Calculated properties

Pu3NH5 (space group C2/c) by r2SCAN => E above hull 44 meV/atom, atomization energy per atom 3.68 eV per atom, crystallographic density D_x 10.63 g/cm^3, SOC-corrected formation energy -0.771 eV per atom
CaCoTeO6 (space group C2) by HSE06 => calculated E_g 2.87 eV
Y5Co2Sb (space group Fmmm) by r2SCAN => Fermi-level DOS including spin-orbit effects 0.51 per eV per atom
Mn1 Ni1 Pt1 Ta1 (space group #47) by r2SCAN + SOC => Ni orbital magnetic moment (spin quantization axis along b) -0.014 μB
Ca3 Cu5 Ga6 (space group #59) by r2SCAN => mean atomic volume 17.1 Å^3/atom
Ca2 Ir3 Zr1 (space group #194) by r2SCAN => modulus of rigidity 44.8 GPa, modulus of elasticity in tension 121 GPa, ν 0.35, crystallographic density D_x 10.7 g/cm^3, bulk modulus −V(∂P/∂V) 137 GPa, A_U 1.1
Cd2 Hg1 Se1 Te2 (space group #36), cadmium vacancy defect by r2SCAN+rVV10 with HSE06 band edges (remark: further charges may be stable) => 0–0 transition energy for hole capture starting from charge state -1 0.66 eV, Franck–Condon relaxation energy on hole trapping by the -1 charge state 0.26 eV, ⟨ħω⟩ (h⁺ capture, initial q = -1) 2 meV, lower-bound Huang-Rhys factor for capture of a hole by the defect with charge -1 108.3, classical hole capture barrier (q = -1) 0.15 eV, peak emission energy E_em for hole capture at charge -1 (if radiative) 0.39 eV
Mg(H2PO4)2·4H2O (space group #2), holes by r2SCAN + SOC (remark: The holes are so heavy that they may hop rather than move in bands, which the calculation assumes) => Seebeck coefficient at 900 K and a carrier concentration of 1e+18 cm⁻³ 815 μV/K, Seebeck coefficient at 900 K and a carrier concentration of 1e+19 cm⁻³ 616 μV/K, Seebeck coefficient at 900 K and a carrier concentration of 1e+20 cm⁻³ 418 μV/K, Seebeck coefficient at 900 K and a carrier concentration of 1e+21 cm⁻³ 220 μV/K
BaCaPb (space group Pnma), at 600 K by r2SCAN => median phonon mean free path for heat conduction 13 nm, κ-weighted median phonon speed 1.4 km/s, median relaxation time τ of the heat carriers 9.3 ps
Bi2 Ca5 Ge1 (space group #62) by r2SCAN+rVV10 => principal EFG component V_zz at the Ge site 8.09 ×10²¹ V/m², asymmetry parameter η of the Ge EFG tensor 0.70, abs(C_Q) for Ge 38.3 MHz, highest Ge NQR frequency 6.13 MHz, principal EFG component V_zz at the Bi site 11.0 ×10²¹ V/m², asymmetry parameter η of the Bi EFG tensor 0.72
amorphous Hf0.79Ti0.21O2 by r2SCAN+rVV10 (remark: a learned potential made the glass) => mass density ρ_m 8.38 g/cm^3
Ca7 Mn7 O23 Sr1 Ti1 (space group #1) by r2SCAN+U => elastic constant C44 93.2 GPa, elastic constant C55 89.9 GPa, elastic constant C66 97.0 GPa, elastic constant C14 1.1 GPa, elastic constant C15 -2.2 GPa, elastic constant C16 3.7 GPa
As1 Co1 Te1 (space group #198) by r2SCAN => abs(C_Q) for As 138 MHz, highest As NQR frequency 69.2 MHz, principal EFG component V_zz at the Te site 20.3 ×10²¹ V/m², asymmetry parameter η of the Te EFG tensor 0.00
Ti3Ni3Pt2 (space group Pmmm) by r2SCAN => total spin moment M_spin with spin–orbit coupling (SOC) 1.67 μB per formula unit
PdSe2 (001)/Ge (100) interface by r2SCAN+rVV10 with HSE06 band edges => valence-band edge of PdSe2 above that of Ge -0.529 eV
AcBO3 (space group Pnma) by r2SCAN => calculated E_g 5.64 eV
I6 Li2 Zr1 (space group #148) by rVV10 => C13 8.21 GPa, C33 28.68 GPa, C44 7.14 GPa, Poisson's ratio (Voigt–Reuss–Hill average) 0.265
amorphous Si0.75K0.25O1.625 by r2SCAN+rVV10 (remark: a learned potential made the glass; the cells have voids) => mass density ρ_m 2.19 g/cm^3
Mg1 Np1 Rb2 S4 (space group #10), 237Np Mössbauer spectrum by r2SCAN+rVV10 => Np isomer shift relative to NpAl2 -4 mm/s
Al3 As7 Ga4 (space group #146) by PBEsol => mean atomic volume 22.8 Å^3/atom
Ce1 Mn1 O6 Pb2 (space group #12) by r2SCAN+U shifted to the HSE06 gap => RI at 589 nm (along c) 2.70, n (E ∥ b, λ = 589 nm) 2.71, refractive index at 589 nm normal to the bc plane 2.85
Ca1 Mg5 (space group #65) by r2SCAN => DOS(E_F) 0.54 per eV per atom
Cd1 Ni4 Sc1 (space group #216) by WC (remark: doubtful: it includes the strain energy of another functional's geometry) => ΔE_f -0.40 eV per atom
As5 Co1 Ti10 (space group #97), (211)-oriented surface by r2SCAN => surface energy σ 1.86 J m-2